Calculated properties

compound; space group; case; method; volume [Å³/atom]
In7P2As2Sb3; R3m; -1.2% uniaxial strain along [0001]; r²SCAN; 30
Ru2CoAl3; P-3m1; -; r²SCAN; 13